monoclinic Se4TeTi (C2/m); r2SCAN+rVV10; ⟨q_Bader⟩(Ti): 1.74 e; ⟨q_Bader⟩(Te): 0.93 e; ⟨q_Bader⟩(Se): -0.67 e
filled skutterudite CeFe4P12 (Im-3), at the r2SCAN geometry; LC-ωPBE; theoretical energy gap: 5.00 eV [measured: optical gap 0.23 eV (filled skutterudite, optical)]
(001)-oriented monoclinic AsCu3S3Se surface (Cm), top layer half a plane of Cu, then 2 S; r2SCAN; electron work function: 4.93 eV
orthorhombic CrRh intermetallic (Pmma), under 2 GPa; SevenNet-l3i5 (machine-learned potential); mean atomic volume: 13.0 Å³/atom